Computed values

Within r²SCAN+rVV10, Ba5Ga4Se10 (Fmm2) is found to have an electron effective mass along the a axis of 0.58 mₑ, a me* along b of 0.72 mₑ and a me*[001] of 0.96 mₑ.
MnCu6Al (P-6m2) was studied in r2SCAN, where its density of electronic states at εF equals 0.30 per eV per atom.
NiIrZn2 (P4/mmm) was studied in r2SCAN, where its Bader partial charge averaged over Ni sites equals -0.06 e, its Bader partial charge averaged over Ir sites equals -0.85 e and its Bader partial charge averaged over Zn sites equals 0.45 e.
Within r²SCAN and r²SCAN+rVV10, gray Se (remark: signs depend on the cell's orientation) is found to have an ionic Pockels coefficient r11 of -1.88 pm/V and an ionic Pockels coefficient r41 of 0.02 pm/V.
Within r2SCAN, Sc4Rh3Pd (P4/mmm) is found to have an abs. cross section per particle volume (small sphere in water, 400–700 nm) of 24 μm²/μm³ and an abs. cross section per particle volume (small sphere in water, 700–1350 nm) of 6.2 μm²/μm³.
Within r²SCAN shifted to the HSE06 gap, KRaGdWO6 (F-43m) is found to have a direct absorption onset at α = 10 μm⁻¹ of 4.55 eV, an absorption coefficient at 589 nm from direct transitions of 0.00 per μm and a photovoltaic efficiency limit of a 0.5 μm film from direct optical transitions of 0.0 %.
SrLaAgTe3 (P21/m) was studied in r²SCAN+rVV10 shifted to the HSE06 gap, where its theoretical offset of the absorption onset above the band gap equals 0.79 eV, its direct absorption onset at α = 10 μm⁻¹ equals 2.78 eV, its absorption coefficient at 589 nm from direct transitions equals 1.0 per μm and its photovoltaic efficiency limit of a 0.5 μm film from direct optical transitions equals 13.8 %.
LaNi2Au3 (P6/mmm) was studied in r2SCAN, where its density of electronic states at εF equals 0.30 per eV per atom.
TiCl3 (P31) was studied in r²SCAN+U+rVV10, where its shear modulus equals 10.5 GPa, its E equals 26.4 GPa, its Poisson ratio equals 0.26, its crystal density equals 2.64 g cm⁻³, its B equals 16.9 GPa and its Ranganathan–Ostoja-Starzewski anisotropy index equals 1.9. Experimentally, TiCl3 (α, R-3) has a density of 2.71 g/cm³ (X-ray diffraction).
Within r2SCAN, Zr2TcTl (P4/mmm) is found to have a plasma frequency ωp of 2.99 eV, a Fermi velocity vF (rms) of 4.52 ×10⁵ m/s, an interconnect figure of merit ρλ of 26.5 ×10⁻¹⁶ Ω m², an ωp,min of 2.93 eV, a maximum plasma frequency of 3.02 eV and a ρ × λ (best axis) of 25.8 ×10⁻¹⁶ Ω m².
Within r2SCAN, Y2Ti4O11 (C2/c) (300 K) is found to have a 50% quantile of the κL-weighted phonon frequency distribution for a 100 nm grain size of 77 cm^-1 and a 90% quantile of the κL-weighted phonon frequency distribution for a 100 nm grain size of 298 cm^-1.
Within r²SCAN+U, K3Na3NiF8 (R-3m) is found to have a net magnetization of 0.10 T.
Within r²SCAN+SOC, ReSbOF10 (Cmmm) is found to have an energy separation of the spin-split valence bands of 0.00 meV, a valence-band spin-splitting strength αv of 0.00 eV Å, a conduction-band spin splitting of 0.00 meV and a k-linear conduction-band spin-splitting coefficient of 0.00 eV Å.
The (10-10) surface of HfCu2Al (P63/mmc) (10.8 Å film) was studied in HSE06, where its theoretical energy gap equals 0.00 eV.
Within r²SCAN with HSE06 band edges, V on Mo's site in Y2MoO3(SeO3)3 (P-1) is found to have a number of singly occupied orbitals in the +2 charge state of 1, a number of singly occupied orbitals in the 0 charge state of 1 and a number of singly occupied orbitals in the -1 charge state of 0.00.
Within PET-MAD-S 1.6 (machine-learned potential), Zr4Ru2NiGa (R-3m) is found to have a V/N of 17.5 Å³ per atom.
Within HSE06, SrCd5Bi4 (P-3m1) (+0.5% [11-20] uniaxial strain) is found to have a density of states N(E) averaged over approximately EF ± 0.2 eV of 0.181 states/eV per atom.
Within r²SCAN+rVV10 with HSE06 band edges, W(110)/In2O3(110) (bixbyite structure) is found to have a Schottky barrier height for electrons of -0.391 eV.
Cs2S2O7 (C2/c) was studied in r2SCAN, where its energy above hull (E_hull) equals 0.0 meV per atom, its E_coh equals 4.27 eV per atom and its crystal density equals 3.43 g cm⁻³.
Within r2SCAN, MgPtAg (C2/m) is found to have a product of resistivity and electron mean free path along the least favourable axis of 12.5 ×10⁻¹⁶ Ω m².
Within r²SCAN+rVV10, TeCl (C2/m) is found to have a V/N of 29.4 Å³ per atom.
CuIn2PSe2 (Cc) was studied in HSE06, where its magnetic moment equals 0.00 μ_B/atom.
MgTiNi2Bi2 (I-42d) (600 K) was studied in r2SCAN, where its 50% quantile of the κL-weighted phonon frequency distribution for a 100 nm grain size equals 58 cm^-1 and its 90% quantile of the κL-weighted phonon frequency distribution for a 100 nm grain size equals 95 cm^-1.
Within a hydrogen-like model (on r²SCAN+rVV10's band mass), As vacancy in GeAs2Te4 (R-3m) (remark: a hydrogen-like estimate) is found to have an acceptor charge transition level (CTL) of the defect above EV in DD-RSH-CAM of 0.00 eV and a deepest defect level from the nearest band edge (DD-RSH-CAM) of 0.01 eV.